Computed values

rhombohedral graphite (C) in R-3m (+3.38% shear strain between [1-100] and [11-20]) was studied in r2SCAN+rVV10, where its frequency of the lowest Γ-point optical mode (negative values denote imaginary frequencies) equals 880.9 cm⁻¹.
Within r2SCAN+rVV10, KCuTeSe3 in P21/m, no. 11 is found to have a K-site Vzz of -1.09 ×10²¹ V/m², an asymmetry parameter of the electric field gradient at K of 0.56, a size of the K NMR quadrupolar coupling CQ of 1.58 MHz, a maximum potassium nuclear quadrupole resonance (NQR) frequency of 0.833 MHz, a Cu-site Vzz of -2.28 ×10²¹ V/m² and an asymmetry parameter of the electric field gradient at Cu of 0.24.
Mg2Ag7In2 in Imm2, no. 44 was studied in r²SCAN, where its imaginary part of the interband dielectric function at 3 eV equals 6.2 and its imaginary part of the interband dielectric function at 5 eV equals 2.8.
amorphous aluminum silicon tantalum oxide (Al0.61Si0.26Ta0.13O1.76) was studied in r2SCAN+rVV10 (remark: a learned potential made the glass), where its mass per unit volume equals 3.80 g/cc.
Within r2SCAN+U, LaNiB3O7 in Cmme, no. 67 is found to have a net magnetic moment μ of 0.00 μ_B/atom.
Within r²SCAN, Ba2Mg4ZnGa3 in P-4m2, no. 115 is found to have an abs. cross section per particle volume (small sphere in water, 400–700 nm) of 21 μm²/μm³ and an abs. cross section per particle volume (small sphere in water, 700–1350 nm) of 7.0 μm²/μm³.
GeTe2 in Fdd2 (+3% biaxial strain in the (001) plane, other dimensions held) was studied in PBEsol (remark: without LO-TO splitting), where its highest phonon wavenumber at q = 0 (without LO–TO splitting) equals 246 cm⁻¹.
GaPaCl5 in C2/c was studied in r2SCAN+rVV10, where its E_above_hull equals 126 meV per atom, its E_coh per atom equals 4.13 eV/atom, its theoretical density equals 3.60 g/cc and its formation energy E_f calculated with spin–orbit coupling (SOC) equals -1.781 eV/atom.
TiV2Ir9 in P4/mmm, no. 123 was studied in r²SCAN, where its ε1 at 633 nm equals 3.5 and its Im(ε) at 633 nm equals 49.
Sr2Zn4GaSn3 in P-4m2, no. 115 was studied in HSE06, where its D(E) averaged from about 0.4 eV below to about 0.4 eV above EF equals 0.210 states/eV per atom.
Within r2SCAN+rVV10, AgPtTe4 in C2/m, no. 12 is found to have an Ag-site Vzz of -4.56 ×10²¹ V/m² and an asymmetry parameter of the electric field gradient at Ag of 0.07.
Within r²SCAN, Y3Ni2Ge3 in Cmcm, no. 63 is found to have a shear modulus G of 67 GPa and a Young's modulus of 164 GPa.